HSE06 predicts that monoclinic NiP2 (C2/c, No. 15) has a high-frequency dielectric constant of 15.0, an index of refraction of 3.87, an optical birefringence of 0.198, a below-gap reflectance of 0.348 and an αel of 8.66 Å³ per formula unit.
HSE06 predicts that In4Sn3O12 (P1, No. 1) has a high-frequency dielectric constant of 4.15, an index of refraction of 2.04, an optical birefringence of 0.004, a below-gap reflectance of 0.117 and an αel of 28.3 Å³ per formula unit.
HSE06 predicts that ScInO3 (Pnma, No. 62) has a high-frequency dielectric constant of 4.19, an index of refraction of 2.05, an optical birefringence of 0.044, a below-gap reflectance of 0.118 and an αel of 7.34 Å³ per formula unit.
HSE06 predicts that pyroxmangite (MnSiO3) has a high-frequency dielectric constant of 3.00, an index of refraction of 1.73, an optical birefringence of 0.020, a below-gap reflectance of 0.072 and an αel of 5.54 Å³ per formula unit. As measured, MnSiO3 (rhodonite, P-1) has a refractive index of 1.72 (single crystal, at 589 nm, mean of the principal indices) and a size of the birefringence of 0.013 (single crystal, at 589 nm).
r2SCAN predicts that Nb2Pd3Se8 (Pbam, No. 55) has a high-frequency dielectric constant of 13.3, an ionic contribution to the dielectric constant of 1.78, an index of refraction of 3.64, an optical birefringence of 0.486, a below-gap reflectance of 0.324 and an αel of 58.5 Å³ per formula unit.
HSE06 predicts that LaAuO (P4/nmm, No. 129) has a high-frequency dielectric constant of 13.9, an index of refraction of 3.73, an optical birefringence of 1.433, a below-gap reflectance of 0.334 and an αel of 12.0 Å³ per formula unit.
r2SCAN predicts that Sr2CaF6 (Immm, No. 71) has a high-frequency dielectric constant of 2.17, an ionic contribution to the dielectric constant of 4.88, an index of refraction of 1.47, an optical birefringence of 0.001, a below-gap reflectance of 0.037 and an αel of 9.20 Å³ per formula unit.
B3LYP gives MgGe3Se4 (R3) a high-frequency dielectric constant of 8.80, a lowest Γ-point optical vibrational wavenumber of 56 cm-1 and a highest Γ-point phonon frequency including LO–TO splitting of 259 cm-1.